First-principles data

Ta2NbMo2 (C2/m) / r²SCAN / energy above hull 29 meV/atom / cohesive energy 6.85 eV/atom / states at Fermi level 0.74 per eV per atom / unenhanced Sommerfeld coefficient 8.75 mJ/(mol K²) / density 12.66 g/cm³ / formation energy with spin-orbit coupling -0.136 eV/atom
NiErBC (P4/nmm, no. 129) / r²SCAN / energy above hull 0.0 meV/atom / states at Fermi level 0.16 per eV per atom / unenhanced Sommerfeld coefficient 1.52 mJ/(mol K²) / density 8.82 g/cm³
CaHfNi2Al4 (Amm2) / r²SCAN / energy above hull 61 meV/atom / cohesive energy 4.53 eV/atom / states at Fermi level 0.45 per eV per atom / unenhanced Sommerfeld coefficient 8.40 mJ/(mol K²) / density 5.58 g/cm³ / formation energy with spin-orbit coupling -0.516 eV/atom
AlMoHf2 (P4/mmm, no. 123) / r²SCAN / energy above hull 30 meV/atom / cohesive energy 5.78 eV/atom / states at Fermi level 0.56 per eV per atom / unenhanced Sommerfeld coefficient 5.24 mJ/(mol K²) / density 10.83 g/cm³ / formation energy with spin-orbit coupling -0.301 eV/atom
TiCr2B2 (I4/mmm) / r²SCAN / energy above hull 211 meV/atom / cohesive energy 5.27 eV/atom / states at Fermi level 0.36 per eV per atom / unenhanced Sommerfeld coefficient 4.25 mJ/(mol K²) / density 5.81 g/cm³
La6PtAg (I4/mmm) / r²SCAN / energy above hull 56 meV/atom / cohesive energy 4.38 eV/atom / states at Fermi level 1.04 per eV per atom / unenhanced Sommerfeld coefficient 19.60 mJ/(mol K²) / density 7.36 g/cm³ / formation energy with spin-orbit coupling -0.357 eV/atom
GaSr2Ge (P21/m, no. 11) / r²SCAN / energy above hull 26 meV/atom / cohesive energy 3.21 eV/atom / states at Fermi level 0.51 per eV per atom / unenhanced Sommerfeld coefficient 4.80 mJ/(mol K²) / density 4.42 g/cm³
Zn8Au3Ca3 (Immm, no. 71) / r²SCAN / energy above hull 55 meV/atom / cohesive energy 2.43 eV/atom / states at Fermi level 0.41 per eV per atom / unenhanced Sommerfeld coefficient 13.7 mJ/(mol K²) / density 7.83 g/cm³ / formation energy with spin-orbit coupling -0.421 eV/atom